## PbF3 (No. 225)
WC results
unit cell volume: 714.0 Å³
number of atoms in the cell: 32

## AlGaSb2 (P-4m2)
PBE+D4 results
conventional cell volume (4 atoms): 115.4 Å³

## cubic double perovskite Sr2NiIrO6
r2SCAN+U results
conventional cell volume: 487.6 Å³
number of atoms in the cell: 40

## CrFe11Si4 (No. 99)
DFT (r2SCAN) results
cell volume V (Z = 1): 178.9 Å³

## ZnFeF5 (No. 2)
r2SCAN+U results
volume of the unit cell (Z = 2): 175.4 Å³
volume per atom: 12.53 Å³

## Ir5InAl4 (No. 123)
hybrid DFT (HSE06) results
volume of the unit cell: 139.9 Å³
number of formula units Z: 1

## Sc2AlN3 (P-3m1)
DFT-LDA results
unit cell volume: 60.02 Å³
number of atoms in the cell: 6
volume per atom: 10.00 Å³

## NiAgCu2 (No. 164)
DFT (PBEsol) results
unit cell volume: 50.24 Å³
number of formula units Z: 1

## yttrium tantalate (YTaO4) (No. 4)
MACE-MPA-0 (machine-learned potential) results
cell volume V (12 atoms): 147.6 Å³

## CsSn2Br5 (I4/mcm)
r2SCAN+rVV10 results
volume of the unit cell (32 atoms): 1081 Å³
volume per atom: 33.79 Å³

## Sc6Ni2Sn (No. 71)
DFT (r2SCAN) results
unit-cell volume (Z = 4): 738.0 Å³
volume per atom: 20.50 Å³

## CsSbS2 (No. 160)
PET-OMAD-S (machine-learned potential) results
unit cell volume (hexagonal axes, 12 atoms): 338.5 Å³

## Co2AsO6 (No. 34)
r2SCAN+U results
unit-cell volume: 164.0 Å³
number of formula units Z: 2
volume per atom: 9.110 Å³

## PtI2 (R-3)
r2SCAN+rVV10 results
cell volume V (hexagonal axes, 27 atoms): 900.2 Å³
volume per atom: 33.34 Å³

## TaAl (No. 164)
DFT (PBE) results
cell volume: 69.61 Å³
number of atoms in the cell: 4

## Pb5Se7 (No. 12)
SOGGA11 results
volume of the unit cell: 665.1 Å³
number of formula units Z: 2

## Cs3AgTeSe (No. 161)
DFT (r2SCAN) results
unit cell volume (hexagonal axes, 36 atoms): 1773 Å³
volume per atom: 49.25 Å³

## Li5Hg3 (P4/mmm)
r2SCAN+rVV10 results
cell volume (Z = 1): 138.2 Å³

## Co3Mn7O16 (Pm)
r2SCAN+U results
unit-cell volume (26 atoms): 264.4 Å³
volume per atom: 10.17 Å³

## KGaPH (No. 156)
PET-MAD-S 1.6 (machine-learned potential) results
unit cell volume (Z = 1): 79.05 Å³
volume per atom: 19.76 Å³

## Ca2CrO4 (No. 139)
PET-OMat-S (machine-learned potential) results
volume of the unit cell (Z = 2): 170.2 Å³

## Sc2Ge2S5 (P-3m1)
rev-vdW-DF2 results
cell volume V: 186.0 Å³
number of atoms in the cell: 9

## RuNiAl2 (Fm-3m)
DFT (r2SCAN) results
unit cell volume: 199.8 Å³
number of formula units Z: 4

## Heusler Ru2TiAl (No. 225)
DFT (r2SCAN) results
conventional cell volume: 221.8 Å³
number of formula units Z: 4